{"formula": "Sc5Fe2Cu", "sg": "I4/mcm", "xc": "DFT (r2SCAN)", "energy above hull [meV/atom]": 109, "cohesive energy [eV/atom]": 4.20, "states at Fermi level [per eV per atom]": 0.72, "unenhanced Sommerfeld coefficient [mJ/(mol K²)]": 13.60, "density [g/cm³]": 4.27}